Calculated properties

Compound	Space group	Method	Result
orthorhombic C₆H₄Cl₂CoN₂	Pnma	r2SCAN+rVV10	electron mass (along b) 7.0 m_e
C14H14Mn2N2O16P2	P-1	r2SCAN+rVV10	electron mass (at 8° from [110]) 0.97 m_e; electron mass (at 2° from [1−10]) 3.3 m_e
triclinic C₁₉H₁₅OP	P1̄	r2SCAN+rVV10	electron mass (at 11° from b) 4.8 m_e; electron mass (at 11° from a) 14 m_e
hexagonal HScTe	P6̄m2	r2SCAN	electron mass (in the ab plane) 0.84 m_e; electron mass (along c) 0.38 m_e